First-principles data

Ba4Nb4O11 (space group No. 123) was studied in linear response in r2SCAN, where its EPC constant λ calculated with r2SCAN equals 0.19.